Simulation summary

- cubic MgAgAuIn in F-43m: r2SCAN meta-GGA ωp 7.90 eV, rms band velocity at the Fermi level 14.1 ×10⁵ m/s, bulk resistivity × electron mean free path 11.6 ×10⁻¹⁶ Ω m²
- TiPdGe in Pnma: r2SCAN meta-GGA ωp 0.82 eV, rms band velocity at the Fermi level 2.10 ×10⁵ m/s, bulk resistivity × electron mean free path 160 ×10⁻¹⁶ Ω m², min. plasma freq. 0.72 eV, largest principal value of ωp 0.92 eV, ρ × λ (best axis) 129 ×10⁻¹⁶ Ω m²
- tetragonal BaRhPdSn2 in I-4m2: r2SCAN meta-GGA ωp 4.49 eV, rms band velocity at the Fermi level 5.56 ×10⁵ m/s, bulk resistivity × electron mean free path 14.3 ×10⁻¹⁶ Ω m², min. plasma freq. 3.84 eV, largest principal value of ωp 4.78 eV, ρ × λ (best axis) 11.7 ×10⁻¹⁶ Ω m²
- tetragonal NiRhAs in P4/nmm: r2SCAN meta-GGA ωp 3.32 eV, rms band velocity at the Fermi level 6.43 ×10⁵ m/s, bulk resistivity × electron mean free path 29.3 ×10⁻¹⁶ Ω m², min. plasma freq. 2.89 eV, largest principal value of ωp 3.52 eV, ρ × λ (best axis) 26.2 ×10⁻¹⁶ Ω m²
- monoclinic OsSi2 in C2/m: r2SCAN meta-GGA ωp 1.05 eV, rms band velocity at the Fermi level 2.47 ×10⁵ m/s, bulk resistivity × electron mean free path 116 ×10⁻¹⁶ Ω m², min. plasma freq. 0.70 eV, largest principal value of ωp 1.42 eV, ρ × λ (best axis) 67.4 ×10⁻¹⁶ Ω m²
- orthorhombic ScAuAl2 in Cmcm: r2SCAN meta-GGA ωp 3.60 eV, rms band velocity at the Fermi level 5.34 ×10⁵ m/s, bulk resistivity × electron mean free path 21.8 ×10⁻¹⁶ Ω m², min. plasma freq. 3.35 eV, largest principal value of ωp 3.88 eV, ρ × λ (best axis) 18.0 ×10⁻¹⁶ Ω m²
- tetragonal Ta3Cr2Ru in P4/mmm: r2SCAN meta-GGA ωp 4.84 eV, rms band velocity at the Fermi level 5.57 ×10⁵ m/s, bulk resistivity × electron mean free path 12.6 ×10⁻¹⁶ Ω m², min. plasma freq. 4.24 eV, largest principal value of ωp 5.11 eV, ρ × λ (best axis) 11.1 ×10⁻¹⁶ Ω m²
- orthorhombic Ca8Al2Bi in Immm: r2SCAN meta-GGA ωp 2.18 eV, rms band velocity at the Fermi level 3.40 ×10⁵ m/s, bulk resistivity × electron mean free path 37.4 ×10⁻¹⁶ Ω m², min. plasma freq. 2.05 eV, largest principal value of ωp 2.42 eV, ρ × λ (best axis) 31.7 ×10⁻¹⁶ Ω m²
- SrLaRh4 in F-43m: r2SCAN meta-GGA ωp 4.24 eV, rms band velocity at the Fermi level 4.35 ×10⁵ m/s, bulk resistivity × electron mean free path 12.9 ×10⁻¹⁶ Ω m²
- orthorhombic Sc6AgTe2 in Pnma: r2SCAN meta-GGA ωp 1.76 eV, rms band velocity at the Fermi level 1.84 ×10⁵ m/s, bulk resistivity × electron mean free path 32.8 ×10⁻¹⁶ Ω m², min. plasma freq. 0.80 eV, largest principal value of ωp 2.76 eV, ρ × λ (best axis) 14.2 ×10⁻¹⁶ Ω m²
- Y6SiP2Se3 in C2/m: r2SCAN meta-GGA ωp 4.06 eV, rms band velocity at the Fermi level 7.27 ×10⁵ m/s, bulk resistivity × electron mean free path 22.6 ×10⁻¹⁶ Ω m², min. plasma freq. 3.59 eV, largest principal value of ωp 4.31 eV, ρ × λ (best axis) 20.0 ×10⁻¹⁶ Ω m²
- cubic TiFeNiGa in F-43m: r2SCAN meta-GGA ωp 3.25 eV, rms band velocity at the Fermi level 3.42 ×10⁵ m/s, bulk resistivity × electron mean free path 16.7 ×10⁻¹⁶ Ω m²